| formula | symmetry | method | axial strain εa (%) at a volume strain of 1% | percent change in lattice parameter b per 1% change in volume | % change in c per 1% change in cell volume |
|---|---|---|---|---|---|
| ZrMo2O8 (zirconium molybdate) | C2/m, #12 | r2SCAN+rVV10 | 0.27 | -0.06 | 0.80 |